DFT results

1. NaLi2AsBr6 (space group R-3, No. 148): B1WC cell volume V (hexagonal axes, Z = 3) 802.9 Å³
2. PdNi$_{3}$ (space group C2/m): PET-OMat-S (machine-learned potential) cell volume 96.25 Å³, number of formula units Z 2, volume per atom 12.03 Å³
3. SnTi$_{4}$C$_{3}$Ge$_{2}$ (space group P3m1): PET-MAD-S 1.6 (machine-learned potential) conventional cell volume (10 atoms) 168.2 Å³
4. matlockite-type barium hydride chloride: PET-MAD-S 1.6 (machine-learned potential) cell volume 139.4 Å³, number of formula units Z 2
5. Al$_{3}$NPAs (space group P3m1): DFT-r2SCAN conventional cell volume (Z = 1) 105.4 Å³
6. Nb5TaSn2 (space group P-4m2): DFT-r2SCAN unit cell volume (8 atoms) 149.1 Å³, volume per atom 18.63 Å³
7. TaPO5 (space group C2/c): DFT-PBEsol unit-cell volume (28 atoms) 361.7 Å³
8. ordered Ta$_{0.75}$Nb$_{0.25}$P (space group Pmmm): DFT-PBE conventional cell volume (8 atoms) 130.1 Å³
9. nickel(II) chromite (space group Fd-3m): r²SCANh cell volume 569.5 Å³, number of formula units Z 8
10. VGa (space group P2$_{1}$/m): DFT-PBEsol unit cell volume (Z = 2) 54.32 Å³
11. BaSr$_{2}$S$_{3}$ (space group Immm): N12 volume of the conventional unit cell 341.0 Å³, number of atoms in the cell 12, volume per atom 28.42 Å³
12. Ca3PtO4 (space group I4/mmm): DFT-r2SCAN cell volume V 219.0 Å³, number of atoms in the cell 16
13. K$_{2}$AgCuF$_{6}$ (space group P4/mbm): DFT-r2SCAN volume of the conventional unit cell 298.0 Å³, number of atoms in the cell 20
14. VCrO$_{2}$ (space group R-3m): SevenNet-l3i5 (machine-learned potential) (remark: not the ground state; doubtful: it relaxed to a cell whose proportions differ from the given one's by over 8%) volume of the conventional unit cell (hexagonal axes) 142.0 Å³, number of atoms in the cell 12
15. MnZnS2 (space group P-4m2): r²SCAN+rVV10 unit cell volume 78.94 Å³, number of formula units Z 1
16. Co3B (space group Pnma): DFT-r2SCAN volume of the unit cell 147.8 Å³, number of atoms in the cell 16